Calculated properties

crystal, space group, system, functional, E_vac − EF [eV]
Ti2SbN, Cmcm, (010) surface, r2SCAN, 4.3